First-principles data

Crystal & Symmetry & Case & Functional & Remark & Result \\
\hline
CuH$_4$P$_2$O$_6$ & P2$_1$/c, monoclinic & - & r²SCAN shifted to the HSE06 gap & - & refractive index n (λ → ∞) 1.59; high-frequency dielectric constant 2.54; refractive index at 589 nm 1.61; birefringence in the long-wavelength limit 0.022; Δn(589 nm) 0.024; reciprocal dispersive power 49 \\
Na2MnRh2S6 & C2/m & - & r2SCAN & - & energy separation to the next valence band of the same spin 0.06 eV \\
La$_2$IrZn$_{16}$ & R3m, rhombohedral & - & r2SCAN & - & atomic volume 16 Å^3/atom \\
Ge$_2$H$_6$Zn & P2$_1$/c, monoclinic & - & rVV10 & - & computed smallest valence-to-conduction band gap at the same k-point 2.574 eV \\
cubic ScPt(110) covered by tetragonal ZrSiS(001) & - & - & r²SCAN+rVV10 & - & ideal work of separation (W$_{sep}$) 1.37 J/m²; minimum interfacial distance 2.46 Å; ΔΦ (ZrSiS relative to ScPt) 1.15 eV \\
ZrMnAu$_4$ & P4/mmm, tetragonal & - & r2SCAN & - & D(E$_F$) with spin-orbit interaction 0.44 per eV per atom \\
LaMgCu$_2$Zn$_2$ & P$\bar{3}$m1, trigonal & - & r2SCAN & - & V$_{zz}$(La) -7.53 ×10²¹ V/m²; asymmetry parameter of the electric field gradient at La 0.00; magnitude of e²qQ/h at the La site 37.5 MHz; highest-frequency La NQR line 8.03 MHz; V$_{zz}$(Mg) 0.53 ×10²¹ V/m²; asymmetry parameter of the electric field gradient at Mg 0.00 \\
C$_9$H$_{18}$N$_2$O$_3$S & P$\bar{1}$, triclinic & - & r²SCAN+rVV10 & - & 2p orbital population per C atom (occupied states) 3.0; C 2p-band center vs. VBM (occupied states) -4.54 eV; 1s orbital population per H atom (occupied states) 0.7; H 1s-band center vs. VBM (occupied states) -4.99 eV; 2p orbital population per O atom (occupied states) 4.9; O 2p-band center vs. VBM (occupied states) -2.26 eV \\
cubic LaMg(100) deposited on cubic CaF$_2$(111) & - & - & r²SCAN+rVV10 with HSE06 band edges & this method failed a lab check: a barrier's change between two metals on one substrate & barrier height Φ$_{Bn}$ 1.47 eV; barrier height Φ$_{Bp}$ 8.03 eV \\
C$_{17}$H$_{20}$AlNS & P$\bar{1}$, triclinic & - & r²SCAN+rVV10 & - & distance to the convex hull 188 meV per atom; cohesive energy 4.80 eV atom⁻¹; D$_{calc}$ 1.29 g/cm3 \\
Bi$_2$TiO$_5$ & Pnma, orthorhombic & - & r2SCAN & - & D$_{calc}$ 7.41 g/cm3 \\
MgCr2O4 & Fd-3m & temperature: 600 & HSE06 & - & τ$_{4ph}$⁻¹/τ$_{tot}$⁻¹ for heat-carrying phonons at T = 600 K (HSE06, Boltzmann equation) 6.7 %; phonon mean-free-path at a normalised accumulated thermal conductivity of 0.5 at 600 K (Peierls–Boltzmann equation, HSE06) 88.2 nm \\
Y5MgAl3 & P63/mcm & - & r2SCAN & - & magnitude of e²qQ/h at the Al site 4.28 MHz; highest-frequency Al NQR line 1.25 MHz \\
cubic TaN(100) covered by hexagonal TaB$_2$(10$\bar{1}$2) & - & - & r²SCAN+rVV10 & - & ideal work of separation (W$_{sep}$) 4.07 J/m²; minimum interfacial distance 2.16 Å; ΔΦ (TaB$_2$ relative to TaN) 0.94 eV \\
Sr$_2$FeN$_2$ & C2/m, monoclinic & - & HSE06 & - & high-frequency dielectric constant 6.28; refractive index 2.51; n$_{max}$ − n$_{min}$ 0.331; below-gap reflectance 0.185; electronic polarizability α$_e$ 13.9 Å³ per formula unit \\
SrGa$_4$O$_7$ & P6$_3$/m, hexagonal & - & r2SCAN & - & D$_{calc}$ 5.34 g/cm3; ΔE vs. competing phases 5 meV per atom; cohesive energy 5.05 eV atom⁻¹ \\
ZnAl$_2$HfO$_6$ & R3, rhombohedral & - & r2SCAN & without LO-TO splitting & ω$_{max}$(Γ) 716 cm⁻¹ \\
Pt$_3$TeS$_2$Se$_3$ & Cm, monoclinic & -2% [010] uniaxial strain & rVV10 & - & lowest Γ-point phonon frequency excluding acoustic modes (imaginary reported as negative) 64.34 cm⁻¹ \\
BaCu$_2$GeSeS$_3$ & P1, triclinic & - & HSE06 with spin–orbit coupling & - & relaxation-time-normalized electrical conductivity of the undoped crystal along its most conductive axis at 900 K 0.00021 ×10¹⁸ per Ω m s; σ$_2$/τ (undoped, 900 K) 0.00018 ×10¹⁸ per Ω m s; lowest principal conductivity over scattering time at 900 K without doping 0.00016 ×10¹⁸ per Ω m s \\
Li$_2$FeW$_2$O$_8$ & P$\bar{1}$, triclinic & - & r²SCAN+U & - & absolute local spin moment on Fe including SOC 3.42 μB \\
Li4HI5 & Cm & - & r²SCAN+rVV10 & - & hole DOS effective mass 3.3 m_e; effective valence band density of states (300 K) 1.5e+20 per cm³; splitting of the top two valence bands 0.00 eV \\
Pd$_4$CuIn & C2/m, monoclinic & - & r2SCAN & - & computed E$_g$ 0.0 eV \\
Y$_3$SeS$_2$ & Immm, orthorhombic & - & r2SCAN & - & V$_{zz}$(Se) -2.98 ×10²¹ V/m²; asymmetry parameter of the electric field gradient at Se 0.60; V$_{zz}$(S) 0.69 ×10²¹ V/m²; asymmetry parameter of the electric field gradient at S 0.35; magnitude of e²qQ/h at the S site 1.16 MHz; highest-frequency S NQR line 0.592 MHz \\
HfSn$_3$O$_8$ & Pm, monoclinic & constrained to the HfTi$_3$O$_8$ lattice & PBEsol & - & lowest Γ-point phonon frequency excluding acoustic modes (imaginary reported as negative) 50.16 cm⁻¹; mean high-frequency relative permittivity 3.418; directionally averaged long-wavelength refractive index 1.849 \\
O-Ta glass (28.6 at.% Ta, balance O) & - & substitutional Sb on the Ta site ($\mathrm{Sb_{Ta}}$), average over sites, Fermi level at the valence band maximum, referenced to rhombohedral Sb and body-centred cubic Ta & r2SCAN & the same calculation in HSE06 failed its lab check; a learned potential made the glass & ΔE$_f$ (charge state +1) 5.92 eV; ΔE$_f$ (charge state 0) 6.10 eV; ΔE$_f$ (charge state -1) 9.05 eV; ΔE$_f$ (charge state -2) 10.86 eV \\
MgY$_2$Rh$_2$ & Immm, orthorhombic & pressurized to 1.5 GPa & MACE-MPA-0 (machine-learned potential) & without LO-TO splitting & ω$_{max}$(Γ) 306 cm⁻¹ \\
RbH2PO3 & P21/c & - & r²SCAN with HSE06 band edges & only lower bounds & depth of the n-type pinning level below E$_C$ 3.27 eV \\
Ca$_2$Ag$_2$GaSn$_3$ & Cm, monoclinic & pressurized to 0.5 GPa & HSE06 & - & N(E) within ~0.2 eV of E$_F$ 0.312 states/eV per atom \\
SmCu2Ge2 & I4/mmm & - & r2SCAN & 4f moments left out & net magnetic moment μ 0.0 Bohr magnetons per atom \\
SrPt$_2$Al$_2$ & I4/mmm, tetragonal & - & r2SCAN & - & reflectance trough wavelength 400 nm; reflectance at the dip 36 % \\
BiCrO$_3$ & R3c, rhombohedral & - & r2SCAN & - & max. AM spin splitting 0.24 eV; average AM spin splitting 0.043 eV; energy of the lowest non-altermagnetic order relative to the lowest altermagnetic order 5.2 meV per magnetic atom \\
TaMoIrPt & Pmmm, orthorhombic & - & MS-PBEl & - & atomic volume 15 Å^3/atom \\